Q: What does r2SCAN give for RbAu₂TaTe₄ [P2]?
A: The density is 6.55 g/cm³ and the cohesive energy is 3.59 eV/atom.

Task: estimate the vdW-DF-cx result for Tm₂PtO₂S₂Cl₂ [P3̄m1].
Answer: density 6.82 g/cm³ and energy above competing phases 22 meV/atom

Q: What does PBE give for Lu₃Ni [Cmcm]?
A: The density is 10.00 g/cm³, the cohesive energy is 4.55 eV/atom and the states at Fermi level is 1.43 per eV per atom.

Q: What does r2SCAN+rVV10 give for LiZr3S6 [R-3]?
A: The density is 3.71 g/cm³, the energy above competing phases is 5 meV/atom, the cohesive energy is 5.61 eV/atom and the states at Fermi level is 0.34 per eV per atom.

Q: What does r2SCAN+rVV10 give for K₃LiS₂ [R32]?
A: The density is 1.73 g/cm³, the energy above competing phases is 185 meV/atom and the cohesive energy is 2.93 eV/atom.

Task: estimate the r2SCAN result for La₃Fe₂H₁₅ [R3m].
Answer: density 4.76 g/cm³ and cohesive energy 3.25 eV/atom

Q: What does r2SCAN give for Cs₂NaFe₃O₆ [C2]?
A: The density is 4.56 g/cm³ and the cohesive energy is 4.55 eV/atom.

Q: What does r2SCANh give for La₃Ga [Pm3̄m]?
A: The density is 6.65 g/cm³.